DFT results

Electrons trapped by the film itself in a-Al2MgO4 (mean over sites) was studied in HSE06 hybrid DFT (remark: this method failed its lab check; a learned potential made the glass), where its effective on-site correlation energy U at charge -1 equals -0.34 eV.